DFT results

## WSe2 (0001)/CaGa4O7 (20-1) interface
r²SCAN+rVV10 results
work of separation: 0.0523 J m⁻²
d_min (film–substrate): 2.65 Å
dipole potential step across the interface: -1.29 eV

## AgCuFrRbTe2 in C2/m
SCAN+rVV10 results
remark: doubtful: it includes the strain energy of another functional's geometry
enthalpy of mixing ΔH_mix from the P-3m1 end members FrRbAg2Te2 and FrRbCu2Te2: 5.655 meV per atom

## neptunium copper germanide NpCu2Ge2 in I4/mmm
r²SCAN results
electronic density of states N(E_F) with SO coupling: 0.28 per eV per atom

## tin niobium oxide SnNbO4 in Cm
r²SCAN results
bulk modulus K: 157 GPa

## anduoite (As2Ru), hole-type charge carriers
HSE06 + SOC results
(PF/τ)_max (300 K, abs(S) ≥ 100 μV/K): 22 ×10¹⁰ W/(m K² s)

## Cd5MgSe3Te3 in Pm
WC results
harmonic average of the effective mass of holes over crystal directions: 0.194 m₀

## melt-quenched amorphous Sn0.45Zn0.36In0.19O1.55
r²SCAN+rVV10 results
remark: a learned potential made the glass
ρ: 6.442 g/cc
E-modulus: 119.269 GPa
⟨CN_cation⟩: 5.328
average nearest-neighbor bond length: 2.071 Å
formation energy: -1.712 eV/atom

## HfP2Si2Ta in P4mm, on the lattice of TaNbSi2P2
AM05 results
density of states within about 0.2 eV of the Fermi energy: 0.200 states/eV per atom

## BrSb in P2_1/m
r²SCAN+rVV10 results
chain–chain binding energy E_bind: 214 meV/Å

## GeO6Pd2 in C2/m
r²SCAN + SOC results
σ/τ at zero doping and T = 900 K: 0.00084 ×10¹⁸ per Ω m s

## intermetallic LaAu2Al2 in I4/mmm
r²SCAN results
stiffness coefficient c11: 159 GPa
stiffness coefficient c12: 62.5 GPa
stiffness coefficient c13: 86.4 GPa
stiffness coefficient c33: 127 GPa
stiffness coefficient c44: 50.6 GPa
stiffness coefficient c66: 25.8 GPa

## ClInSe in P2_1/c
r²SCAN+rVV10 results
layer exfoliation energy: 13.2 meV/Å²
per-atom exfoliation energy: 57 meV per atom
ionisation energy I of the free-standing layer: 6.95 eV
1L electron affinity: 4.09 eV